the MoS₂ monolayer/Ta(100) interface was studied in r2SCAN+rVV10 (remark: the sheet didn't stay whole), where its unrelaxed work of separation equals 4.007 J/m², its spacing equals 2.021 Å, its work function of the contact equals 3.916 eV and its change of vacuum level on adding the sheet equals 1.146 eV. Within r2SCAN+rVV10, the InSe monolayer/Nb(100) interface (remark: the sheet didn't stay whole) is found to have a unrelaxed work of separation of 4.71 J/m², a spacing of 1.64 Å, a work function of the contact of 3.62 eV and a change of vacuum level on adding the sheet of 1.49 eV. the MoSi₂N₄ monolayer/Ta(100) interface was studied in r2SCAN+rVV10 (remark: the sheet didn't stay whole), where its unrelaxed work of separation equals 0.891 J/m², its spacing equals 2.515 Å, its work function of the contact equals 3.929 eV and its change of vacuum level on adding the sheet equals -0.489 eV. Within r2SCAN+rVV10, the h-BN monolayer/NbN(100) interface is found to have a unrelaxed work of separation of 0.554 J/m², a spacing of 3.054 Å, a work function of the contact of 3.120 eV and a change of vacuum level on adding the sheet of -0.707 eV. Within r2SCAN+rVV10, monolayer HfSe2 on AuAl2(111) is found to have a unrelaxed work of separation of 0.672 J/m², a spacing of 2.53 Å, a work function of the contact of 4.47 eV and a change of vacuum level on adding the sheet of 0.404 eV.